Simulation summary

crystal  space group  case  theory  result
BaTi2O5  C2/m, #12  +3.38% shear strain between [100] and [010]  r2SCAN meta-GGA  mean distance to the closest neighbouring atom 1.954 Å; shortest O–neighbor distance in the first coordination shell 1.730 Å; longest O bond length in the first coordination shell 2.165 Å
CaInGaBi  Pmmm, #47  -  r2SCAN+rVV10  formation energy per atom -0.39 eV atom⁻¹
K5NpF9  Cmc21  -  r2SCAN+U  magnetic moment at the Np site 2.61 Bohr magnetons
orthorhombic LaTaO4  -  -  r2SCAN meta-GGA  energy above the ground-state hull 0.0 meV atom⁻¹; crystal binding energy relative to isolated atoms 7.39 eV atom⁻¹; ρ 7.76 g/cm3; formation energy per atom including spin-orbit coupling -3.515 eV atom⁻¹